Computed values

Li2H6SO3 (Amm2) by SevenNet-0+D3(BJ) (machine-learned potential) (remark: doubtful: the cell and its end members may not have kept one structure) => mixing enthalpy with respect to C2/m LiH₃O₂ and C2/m LiH₃S₂ 10.94 meV/atom